DFT results

S₇SeSn₃Zr (P3m1, no. 156)
functional: optB88-vdW
cell volume (12 atoms): 285.9 Å³

GeMn₂W (P4/mmm, no. 123)
functional: rSCAN
unit cell volume: 49.87 Å³
number of atoms in the cell: 4

BCu₂Se₄Tl (I4̄, no. 82)
functional: DFT-r2SCAN
volume of the conventional unit cell (Z = 2): 337.3 Å³

alpha-Sn (Fd3̄m, no. 227)
functional: GFN1-xTB (tight binding)
unit cell volume (8 atoms): 275.4 Å³